First-principles data

* Sc2ZrIn [I-4m2], (100) surface, 4.3 Å film: DFT (PBEsol) surface energy 1.35 J/m2
* Ge3O4 [P4_2/mbc], O-site F, 8g site at (0.33, 0.83, 0.25), under growth conditions most favorable to the defect: r²SCAN with HSE06 band edges formation energy with Fermi level in mid gap 0.96 eV
* MgSr2Ba [P4mm]: r2SCAN meta-GGA resistivity from phonons at 300 K (in the basal plane) 47.06 μΩ cm, resistivity from phonons at 300 K (along c) 46.58 μΩ cm, electron-phonon coupling constant λ 0.260, electrons' mean free path at 300 K 7.129 nm
* Rh2Y2Si [C2/c]: r2SCAN meta-GGA resistivity times mean free path along worst axis 33.1 ×10⁻¹⁶ Ω m²
* amorphous-SiO2/mostly crystalline HfO2 interface with an oxide layer of Eu and La in a 75:25 ratio: r²SCAN with HSE06's opening (remark: a learned potential made the glass; 4f levels left out) theoretical slab gap 5.091 eV
* F-43m BeTe(110) on I-42d ZnSnP2(110): HSE06 hybrid DFT (remark: not checked against measurements) valence offset (film less substrate) 0.19 eV, conduction offset (film less substrate) 0.85 eV
* selenium dioxide (SeO2) [Cc]: r²SCAN+rVV10 and r²SCAN electron Frohlich coupling 4.46, electron polaron binding 195 meV, hole Frohlich coupling 5.79, mean longitudinal polar phonon 39 meV
* NbBiSr2O6 [Pn-3]: r2SCAN meta-GGA (remark: has imaginary modes) most imaginary phonon frequency -114 cm-1, highest phonon frequency 754 cm-1
* Al4Pd3La2Si [P-4m2]: r2SCAN meta-GGA mean Bader charge (La) 1.53 e, mean Bader charge (Pd) -2.36 e, mean Bader charge (Al) 1.40 e, mean Bader charge (Si) -1.58 e
* rhodochrosite (MnCO3) [R-3c], +1% uniaxial strain along [0001]: DFT-LDA (remark: doubtful) hole mass (harmonic mean over directions) 3.043 m_e
* PtCaO3 [R-3]: r2SCAN meta-GGA electron effective mass 3.60 m_e
* I23 Bi12GeO20(100) on P63mc BeO(11-20): r²SCAN+rVV10 shortest distance across 1.63 Å